DFT results

[PBEsol+DMFT] Ag3Al3Co (No. 160), (11-20) surface plane, slab thickness = 4.3 Å: electronic heat capacity coefficient γ = 45.906 mJ/(mol K²)
[PBEsol+DMFT] SrRuAs (P4/nmm): electronic heat capacity coefficient γ = 5.322 mJ/(mol K²)
[PBEsol+DMFT] Pt2Rh3Al5 (P4/mmm): electronic heat capacity coefficient γ = 11.60 mJ/(mol K²)
[PBEsol+DMFT] PtSe6TiZr (No. 156): electronic heat capacity coefficient γ = 2.655 mJ/(mol K²)